r2SCAN+U predicts that the (110) face of NiSO₄ (nickelous sulfate) in No. 63 (outermost layer half a layer of Ni, subsurface O) has an outer atoms move out from slab middle (Ni) of -1.08 Å.